Computed values

Compound, Space group, System, Theory, Remark, Result
ordered IrSn0.5Ge0.5, "Pmmn, No. 59", -, r2SCAN, -, average volume per atom 17.5 Å³ per atom
G-phase Ge7Hf6Ni16, -, -, r2SCAN, -, avg. Bader charge (Hf) 1.56 e; avg. Bader charge (Ni) -0.49 e; avg. Bader charge (Ge) -0.21 e
ZrRh6Ga intermetallic, "P4/mmm, No. 123", -, r2SCAN, -, unit-cell parameter a 5.494 Å; lattice constant c 3.857 Å; ρ 11.10 g/cm^3; avg. NN distance rNN 2.694 Å; average distance from Ga to its 12 nearest neighbors 2.711 Å
HfSnO4 (hafnium tin oxide), "Cmmm, No. 65", "tin vacancy, in the growth that favours it most", r2SCAN with HSE06 band edges, -, formation energy at the VBM for charge state -3 12.69 eV; formation energy at the VBM for charge state -4 14.54 eV
ScAgSn, P63mc, -, HSE06, -, calculated Eg (with SOC) 0.00 eV
inverse spinel MgGa2O4, Imma, -, r2SCAN+U, -, shear modulus μ 101 GPa; Young's modulus (Y) 259 GPa
Cu2GeO3, "Cc, No. 9", yttrium incorporated on the germanium sublattice, "r2SCAN, against HSE06's band edges", -, "acceptor ionization energy 0.61 eV; min(ET − EV, EC − ET) for the deepest defect level 0.61 eV; defect emission peak energy 0.73 eV; classical carrier capture barrier ΔEb 0.64 eV"
NbCoSi, F-43m, +3% uniaxial strain along [111], PBEsol, doubtful, "average ε∞ 22.84; average κL at 300 K 33.80 W/m-K; κL (⊥ c, 300 K) 34.42 W/m-K; lattice thermal conductivity parallel to c (300 K) 32.55 W/m-K; isotopically pure lattice thermal conductivity κ_pure at 300 K, averaged over x, y and z 33.96 W/m-K; directionally averaged long-wavelength refractive index 4.779"
Al5As2BNP3, "Pm, No. 6", -, PET-OMAD-S (machine-learned potential), without LO-TO splitting, maximum zone-center phonon frequency (no LO-TO splitting) 836 cm^-1
AlSnTe3 (aluminum tin telluride), "P-31m, No. 162", -, rVV10, -, bulk modulus K 27 GPa
As4Ga4HgSe, "R3m, No. 160", at 300 K, r2SCAN+rVV10, -, "median group velocity of heat-carrying phonons along the direction of highest thermal conductivity 1.5 km/s; median phonon lifetime (heat-carrying modes, κ_max direction) 9.8 ps"
MnCo3Pt2Ni2 intermetallic, "P-4m2, No. 115", at 4 GPa, PBEsol, -, electronic density of states near the Fermi level (within about 0.2 eV) 1.107 states/eV per atom; degree of spin polarisation around EF -16.80 %; maximum site-projected spin moment 3.200 μB
CsCu2I3 (cesium copper iodide), "Cmcm, No. 63", -, r2SCAN+rVV10 shifted to the HSE06 gap, -, direct absorption edge (α = 1 μm⁻¹) 3.70 eV; calculated absorption onset energy minus bandgap 0.47 eV; direct absorption edge (α = 10 μm⁻¹) 4.28 eV; direct optical absorption coefficient α at λ = 589 nm 0.00 per μm; limiting efficiency of a 0.5-micrometre-thick solar cell based on the direct absorption spectrum 1.3 %
GeN4SiW, "R3m, No. 160", -, evGW0, -, calculated electronic band gap 2.56 eV
PtCrTe4 (platinum chromium telluride), "P2/m, No. 10", -, r2SCAN+rVV10, -, stiffness matrix element C11 47.6 GPa; stiffness matrix element C12 28.3 GPa; stiffness matrix element C13 33.9 GPa; stiffness matrix element C22 112 GPa; stiffness matrix element C23 41.5 GPa; stiffness matrix element C33 93.1 GPa
ordered In0.2Al0.8Sb, "Imm2, No. 44", "indium vacancy, in the growth that favours it most", r2SCAN+rVV10 with HSE06 band edges, further charges may be stable, defect formation enthalpy with the Fermi energy at midgap 1.71 eV
P3221 SiO2(10-10) on C2/c BiVO4(010), -, -, r2SCAN+rVV10, -, d_min (film–substrate) 1.64 Å
BaReH9, Cmcm, -, r2SCAN shifted to the HSE06 gap, -, direct absorption edge (α = 1 μm⁻¹) 5.28 eV; calculated absorption onset energy minus bandgap 0.18 eV; direct absorption edge (α = 10 μm⁻¹) 5.86 eV; direct optical absorption coefficient α at λ = 589 nm 0.00 per μm; limiting efficiency of a 0.5-micrometre-thick solar cell based on the direct absorption spectrum 0.0 %
melt-quenched amorphous Si0.63Ca0.37O0.621N0.673, -, -, r2SCAN+rVV10, a learned potential made the glass, amorphous limit of thermal conductivity (Cahill–Pohl) at 300 K 1.3 W/m-K; Cahill–Pohl κ_min(T → ∞) 1.6 W/m-K; longitudinal sound velocity 7.44 km/s; vT 4.06 km/s
Ru2PtCuAl2 intermetallic, "P4/mmm, No. 123", -, r2SCAN, -, electronic density of states near the Fermi level (within about 0.2 eV) 0.893 states/eV per atom
NbSeBr2, C2, -, HSE06+D3, -, ρ 4.917 g/cm^3; avg. NN distance rNN 2.440 Å; unit-cell parameter a 12.77 Å; b lattice parameter 5.236 Å; lattice constant c 7.001 Å; conventional unit cell angle β 106.8 degrees
CaMg5As4, P-3m1, "(10-12) surface, ending in Mg over Mg and As", r2SCAN, -, Δz of surface Mg (positive away from the slab center) -0.24 Å
As2BaCu2O8, "P21/c, No. 14", -, r2SCAN shifted to the HSE06 gap, -, index of refraction along b at a wavelength of 589 nm 1.81; refractive index at 589 nm nearly parallel to a* 1.82; principal refractive index at 589 nm (axis inclined 7° to c) 1.85
ordered PbSe0.5Te0.5, "Pmm2, No. 25", "+2.4% uniaxial strain along [010], other dimensions held", PET-MAD-S 1.6 (machine-learned potential), without LO-TO splitting, maximum zone-center phonon frequency (no LO-TO splitting) 91 cm^-1